VO2 (vanadium(IV) oxide) (space group I4/m, No. 87) by GGA-PBE → unit cell volume (24 atoms) 292.4 Å³
Pb2GeO6 (space group Pbcn) by SCAN → unit cell volume (Z = 4) 444.2 Å³